First-principles data

| Crystal | Space group | Method | Electric field gradient Vzz at Sn [×10²¹ V/m²] | EFG asymmetry parameter η at the Sn site |
|---|---|---|---|---|
| RbCdSnCl5 | C2/c | r2SCAN+rVV10 | -8.76 | 0.06 |